DFT results

Crystal, Symmetry, System, Method, Computed minimum direct G0W0 band gap without excitonic effects [eV]
K2Si2O5, R32, gap: G0W0, G0W0 from r²SCAN, 7.78